DFT results

crystal  space group  case  theory  result
Cd2O3Sr  Immm  in the SrZn2O3 lattice  r2SCAN  lowest optical phonon at the zone centre (negative if imaginary) -210.5 cm⁻¹; mean electronic relative permittivity 4.621; long-wavelength refractive index (mean over directions) 2.150
FePd (001) surface  I4_1/amd  -  r2SCAN  work function 4.46 eV